Simulation summary

Within r²SCAN, La2RhAu3Ga4 (P-4m2, tetragonal) is found to have a mean Bader basin volume (La) of 22.1 Å³, a mean Bader basin volume (Rh) of 21.3 Å³, a mean Bader basin volume (Au) of 25.2 Å³ and a mean Bader basin volume (Ga) of 15.5 Å³.
ZrRh3(110) (Pm-3m) deposited on AlAs(110) (F-43m) was studied in r²SCAN+rVV10, where its shortest distance across equals 2.26 Å and its interface dipole equals -0.175 eV.
Within HSE, a neutral manganese-on-chromium antisite in a sheet of MnCr2O8 (33-atom supercell) is found to have an ionization potential of 8.94 eV.
Within r²SCAN+rVV10, NaGaSe2 (Pna21) is found to have a density of 4.17 g/cm³, an energy above competing phases of 18 meV/atom and a cohesive energy of 3.38 eV/atom.
Within r²SCAN, CaGaTiN3 (Cc) is found to have a net moment of 0.00 μB per atom.
BaCo2Sn2O7 (C2/m, monoclinic) was studied in r²SCAN+U, where its shear modulus equals 81.4 GPa, its Young's modulus equals 209 GPa, its Poisson ratio equals 0.28, its density equals 6.73 g/cm³, its hydrostatic bulk modulus equals 160 GPa and its universal anisotropy index equals 0.02.
Y3UZr2N6 (C2/m, monoclinic) was studied in r²SCAN, where its sizes of spin moments (with spin-orbit coupling, U) equals 0.63 μB.
Sr3Zn2Ga (P4/mmm, tetragonal) was studied in r²SCAN, where its absorption of a small sphere in water (400 to 700 nm) equals 34 μm²/μm³ and its absorption of a small sphere in water (700 to 1350 nm) equals 6.7 μm²/μm³.
Sc4O4S3 (Amm2) was studied in r²SCAN, where its hole Frohlich coupling equals 1.74, its hole polaron binding equals 85 meV, its hole polaron mass equals 1.0 m_e and its mean longitudinal polar phonon equals 47 meV.
Within HSE12s, Zr2SnPt (C2/m, monoclinic) (superlattice period 2 + 2) is found to have a density of states within about 0.4 eV of the Fermi level of 0.544 states/eV per atom.
MgRuSn4 (I4/mcm, tetragonal) was studied in r²SCAN, where its superconducting temperature at other mu star (0.10) equals 0.00 K and its superconducting temperature at other mu star (0.16) equals 0.00 K.
A neutral In vacancy in Ag2ZnIn2S5 (Cm) (In-rich) was studied in r²SCAN, where its defect formation energy equals 3.51 eV.
Within r²SCAN with spin–orbit coupling, MnCoIrSn (F-43m, cubic) is found to have an orbital moments (spins along a, Mn) of 0.040 μB, an orbital moments (spins along a, Co) of 0.024 μB and an orbital moments (spins along a, Ir) of -0.035 μB.
La6Mg23C (Fm-3m, cubic) was studied in r²SCAN, where its colour CIELAB (L*) equals 87, its colour CIELAB (a*) equals 0.00, its colour CIELAB (b*) equals 4 and its colour CIELAB (C*) equals 4.
Ti2NiPtCu2Al2 (P-4m2, tetragonal) was studied in r²SCAN, where its mean Bader charge (Ti) equals 1.43 e, its mean Bader charge (Ni) equals -1.70 e, its mean Bader charge (Pt) equals -2.59 e, its mean Bader charge (Cu) equals -0.83 e and its mean Bader charge (Al) equals 1.54 e.
K3IrO4 (I4/mmm, tetragonal) was studied in r²SCAN, where its magnetisation equals 0.17 T.
Within r²SCAN+rVV10, InSn2SbTe5 (Cmc21) is found to have an exfoliation energy without relaxing the layer of 46.3 meV/Å², a layer spacing in the crystal of 9.72 Å and a shortest contact between layers of 3.69 Å.
Within r²SCAN+rVV10, ScPd3(110) (Pm-3m) deposited on MgV2O6(001) (C2/m) is found to have a shortest distance across of 1.99 Å and an interface dipole of -0.87 eV.
Ca2PdGa10 (I4/mmm, tetragonal) was studied in r²SCAN, where its energy of formation equals -0.44 eV per atom.
Zr2Si(101) (I4/mcm) deposited on CdP2(100) (Pna21) was studied in r²SCAN+rVV10, where its shortest distance across equals 2.52 Å and its interface dipole equals -0.48 eV.
Within r²SCAN+rVV10, Zr3AsTe3 (P21/m) is found to have an electrons per atom (filled shells, Zr 4d) of 3.1, a band centre from the Fermi level (filled shells, Zr 4d) of -3.02 eV, an electrons per atom (filled shells, As 4s) of 1.5, a band centre from the Fermi level (filled shells, As 4s) of -12.21 eV, an electrons per atom (filled shells, As 4p) of 3.7 and a band centre from the Fermi level (filled shells, As 4p) of -4.35 eV.
Within r²SCAN, a (110)-oriented surface of Nb7Al9 (P4/mmm, tetragonal) is found to have a surface energy of 1.89 J/m².
Within GGA-PBEsol, NbNi4Co (F-43m) is found to have a net moment of 0.30 μB per atom.
Fe2CoZn (P4mm, tetragonal) was studied in PET-OMat-S (machine-learned potential) (remark: doubtful: it relaxed to a cell whose proportions differ from the given one's by over 8%), where its volume equals 11.9 Å³ per atom.
Valence-band holes in MgZn2S3 (Imm2, orthorhombic) was studied in HSE06 with spin–orbit coupling, where its highest power factor over relaxation time (300 K) equals 18 ×10¹⁰ W/(m K² s), its highest power factor over relaxation time (600 K) equals 53 ×10¹⁰ W/(m K² s) and its highest power factor over relaxation time (900 K) equals 87 ×10¹⁰ W/(m K² s).
Y5AuAl4 (P4/mmm, tetragonal) was studied in r²SCAN, where its elastic constant (C11) equals 93.8 GPa, its elastic constant (C12) equals 61.3 GPa, its elastic constant (C13) equals 58.5 GPa, its elastic constant (C33) equals 90.7 GPa, its elastic constant (C44) equals 58.6 GPa and its elastic constant (C66) equals 59.8 GPa.
CaYbC2Br (P-1, triclinic) was studied in r²SCAN, where its interband ε2 (0.5 eV) equals 7.5, its interband ε2 (0.75 eV) equals 15, its interband ε2 (1 eV) equals 8.0, its interband ε2 (1.25 eV) equals 5.7, its interband ε2 (1.5 eV) equals 3.9 and its interband ε2 (2 eV) equals 1.7.
Within r²SCAN+rVV10, Sr2CaZn2Ge2 (R-3m, rhombohedral) is found to have a mean interband ε2 from 800 to 2500 nm of 16.
Sc3PdPt2 (P-3m1) was studied in r²SCAN, where its states at Fermi level with spin-orbit coupling equals 0.55 per eV per atom.
Within r²SCAN with spin–orbit coupling, valence-band holes in Sn3O4 (P42/mbc, tetragonal) is found to have a Seebeck coefficient at 600 K (doping 1e+18 per cm³) of 721 μV/K, a Seebeck coefficient at 600 K (doping 1e+19 per cm³) of 523 μV/K, a Seebeck coefficient at 600 K (doping 1e+20 per cm³) of 326 μV/K and a Seebeck coefficient at 600 K (doping 1e+21 per cm³) of 139 μV/K.
Within r²SCAN, Ba3Pd3Zn8 (Immm, orthorhombic) is found to have an absorption of a small sphere in water (400 to 700 nm) of 25 μm²/μm³ and an absorption of a small sphere in water (700 to 1350 nm) of 6.1 μm²/μm³.
Ca6Pd3Cu (P21/m, monoclinic) was studied in r²SCAN, where its nearest neighbours (Pd–Cu) equals 2.60 Å, its nearest neighbours (Pd–Pd) equals 2.82 Å and its nearest neighbours (Ca–Pd) equals 2.85 Å.